Calculated properties

Calculations on Ti3SnO8 in P-43m with r²SCAN-L yield a unit cell volume (12 atoms) of 118.1 Å³ and a volume per atom of 9.841 Å³.